We ran PBEsol+SOC on CuPt₂Mg₃Y₃ in P6̄2m and found that its plasma energy is 3.4 eV, its root mean square Fermi speed is 0.34 ×10⁶ m/s, its states of both spins at Fermi level is 0.76 per eV per atom, its electron phonon coupling lambda is 0.42, its transport electron phonon coupling is 0.43 and its phonon energy below which half of the transport coupling lies is 13 meV. When wurtzite aluminum phosphide in P6₃mc (under biaxial strain of +0.8% in the (0001) plane) is calculated with AM05, the energy relative to the unstrained cell is 1.518 meV/atom and the mean in-plane stress, positive in tension is 1.473 GPa. When N on Sn's site in MgSnN2 in I-42d (in equilibrium with the phases into which the crystal would decompose) is calculated with r²SCAN with HSE06 band edges, the formation energy with Fermi level at valence band top (charge +1) is 5.54 eV, the formation energy with Fermi level at valence band top (charge 0) is 7.55 eV and the formation energy with Fermi level at valence band top (charge -1) is 10.06 eV. We ran Boltzmann equation in the hybrid HSE06 on ordered Mg₀.₇₅Zn₀.₂₅S in P4̄3m and found that its share of the lattice thermal conductivity that is tunnelling between modes at 300 K by the Boltzmann equation in HSE06 is 1.53 %, its ratio of the best direction's lattice thermal conductivity to the worst's at 300 K by the Boltzmann equation in HSE06 is 1.00, its lattice thermal conductivity in its worst direction at 300 K by the Boltzmann equation in HSE06 is 17.82 W/(m K), its mean width of the phonons, as a share of their frequency, at 300 K by the Boltzmann equation in HSE06 is 0.77 % and its mean lattice thermal conductivity in HSE06 at 300 K is 17.82 W/(m K). We ran r²SCAN on MgY₆Si₂S₁₄ in P3 (remark: signs depend on the cell's orientation) and found that its Pockels coefficient (r13) is -1.38 pm/V, its Pockels coefficient (r33) is 1.38 pm/V, its Pockels coefficient (r51) is -0.19 pm/V, its Pockels coefficient (r41) is 0.13 pm/V, its Pockels coefficient (r22) is 0.07 pm/V and its Pockels coefficient (r11) is -0.01 pm/V. When the N 1s XPS peak of Y₂(CN₂)₃ (yttrium carbodiimide) in C2/m is calculated with HSE06, the binding energy from the valence band top is 395.64 eV. We ran r²SCAN+U on Ca₃Mn₂Ge₃O₁₂ (calcium manganese germanium garnet) in I4₁/a and found that its magnetic moment is 0.00 μB per atom. When Al₂RaBr₈ in P2/c is calculated with r²SCAN+rVV10, the highest phonon frequency is 433 cm-1 and the highest longitudinal phonon frequency at gamma is 433 cm-1. We ran r²SCAN on Mn₃Hf in P3m1 and found that its shear modulus is 83.2 GPa, its Young's modulus is 187 GPa, its Poisson ratio is 0.12, its density is 9.16 g/cm³, its hydrostatic bulk modulus is 82.7 GPa and its universal anisotropy index is 0.04. When BF₁₂C₂ClO₂ in P1 is calculated with r²SCAN+rVV10, the formation energy is -1.86 eV per atom. We ran HSE06 on MnTlICl₂ in P2₁/m and found that its sizes of the largest moments within atomic spheres (Mn) is 4.33 μB. When In₃CoLa₄ in P4/mmm is calculated with r²SCAN, the plasma frequency is 3.28 eV, the rms Fermi velocity is 4.73 ×10⁵ m/s, the resistivity times mean free path is 24.7 ×10⁻¹⁶ Ω m², the lowest plasma frequency is 2.64 eV, the highest plasma frequency is 3.55 eV and the resistivity times mean free path along best axis is 20.7 ×10⁻¹⁶ Ω m². We ran HSE06 on a vacancy–hydrogen defect pair (Vac_Te–Hᵢ) in ZnTe (zinc telluride) in F4̄3m (remark: the host may rearrange around v_Te–H_i(-1); v_Te–H_i can rearrange into a lower defect) and found that its metastable transition level above valence band (0/-1) is 0.90 eV and its metastable transition level below conduction band (0/-1) is 1.34 eV. When AlMnCo₂ in Fm3̄m is calculated with r²SCAN+DMFT at 600 K with a fixed double counting, the magnetic ions' share of the states at the poorer edge of the gap by DMFT, taken as 0 if there is no gap or a wide band sets it is 0.00 %. When Cr₅P₄O₁₆ in P1̄ is calculated with Boltzmann equation in r²SCAN+U, the share of the lattice thermal conductivity that is tunnelling between modes at 300 K by the Boltzmann equation in r2SCAN+U is 12.42 % and the mean width of the phonons, as a share of their frequency, at 300 K by the Boltzmann equation in r2SCAN+U is 1.96 %. When CoLaH₆ in R3̄m is calculated with r²SCAN, the lowest optical phonon at the zone centre (negative if imaginary) is 98.05 cm⁻¹, the mean electronic relative permittivity is 6.494, the long-wavelength refractive index (mean over directions) is 2.548 and the birefringence (extraordinary less ordinary index) is 0.053. We ran r²SCAN on a neutral vacant palladium site in CuPd₆V in P4/mmm (1c position, (x, y, z) = (0.5, 0.5, 0), palladium-rich environment) and found that its formation energy is 1.42 eV. When ordered Ga₀.₅Al₀.₅BN₂ in R3m (under biaxial strain of +1% in the (0001) plane) is calculated with r²SCAN, the energy relative to the unstrained cell is 2.698 meV/atom and the mean in-plane stress, positive in tension is 5.532 GPa. When a vacant sodium site in NaPO₃ (sodium metaphosphate) in P1̄ (lattice site 2i, frac. coords [0.06, 0.25, 0.28]) is calculated with HSE06 (remark: further charges may be stable), the transition level above valence band (0/-1) is 0.94 eV and the transition level below conduction band (0/-1) is 6.26 eV. We ran r²SCAN+rVV10 on Bi₂AlLiRb₂ in Ibam and found that its distance to the next valence band is 0.01 eV. We ran r²SCAN on BeIrAcN in P4/nmm and found that its electrons per atom (filled shells, N 2p) is 3.9 and its band centre from the Fermi level (filled shells, N 2p) is -2.24 eV. When AuPd₄Sb in C2/m is calculated with r²SCAN, the theoretical band gap with spin-orbit coupling is 0.00 eV. When Sr2Ag5Ga4 in Fmmm is calculated with r²SCAN, the electrons per atom (filled shells, Ag 4d) is 9.8, the band centre from the Fermi level (filled shells, Ag 4d) is -5.23 eV, the electrons per atom (filled shells, Ga 4s) is 1.4, the band centre from the Fermi level (filled shells, Ga 4s) is -6.37 eV, the electrons per atom (filled shells, Ga 4p) is 2.6 and the band centre from the Fermi level (filled shells, Ga 4p) is -2.62 eV. We ran r²SCAN+rVV10 on Pm3̄m NbIr₃(100) with a Fm3̄m neodymium antimonide (100) overlayer and found that its work of separation is 2.90 J/m², its shortest distance across is 2.73 Å and its contact potential is -1.05 eV.